| Crystal | Space group | Theory | Result |
|---|---|---|---|
| L12 Pd3Ti | - | r²SCAN | volume of the unit cell (Z = 1) 59.22 Å³ |
| PbSn2Ge3Te6 | P1, #1 | SevenNet-l3i5 (machine-learned potential) | cell volume V 375.0 Å³; number of formula units Z 1 |
| Co4MgCaS8 | F-43m, #216 | SCAN | cell volume 980.7 Å³; number of formula units Z 4 |
| Mg5Ba2Si3 | P4mm, #99 | WC | unit cell volume 250.0 Å³; number of formula units Z 1; volume per atom 25.00 Å³ |
| CsCl-type NpTe | - | PBEsol+D3(BJ) | conventional cell volume (Z = 1) 47.13 Å³; volume per atom 23.56 Å³ |
| Sn2Cu2Pd | P-6m2, #187 | r2SCAN+SOC | unit cell volume 89.86 Å³; number of formula units Z 1; volume per atom 17.97 Å³ |
| Ga7Ag5Y | Imm2, #44 | r²SCAN | cell volume 466.7 Å³; number of atoms in the cell 26; volume per atom 17.95 Å³ |
| HfBi4PbSr10O24 | P-1, #2 | r²SCAN | cell volume V 602.4 Å³; number of atoms in the cell 40 |